Ba1 Bi2 Pt1 Rh1 [P2_1/m] by r2SCAN+rVV10 -> unit-cell volume (10 atoms) 254.2 Å³
Ag2 Ge1 Se6 W1 [R3] by PET-OMat-S (machine-learned potential) -> conventional cell volume (hexagonal axes, 30 atoms) 712.9 Å³
Ag1 In6 Ni3 [P3m1] by PET-MAD-S 1.6 (machine-learned potential) -> volume of the unit cell 185.9 Å³, number of atoms in the cell 10
Be9 Cu8 Zr2 [R-3m] by PBE -> unit cell volume (hexagonal axes, 57 atoms) 633.8 Å³, volume per atom 11.12 Å³